compound & case & functional & remark & substitution energy [eV] \\
\hline
Chevrel-phase Mo$_3$S$_4$ & Se substituting for S ($\mathrm{Se_{S}}$) (3-fold site), 1/16 substitution & optB86b-vdW & doubtful: it includes the strain energy of another functional's geometry & 0.4 \\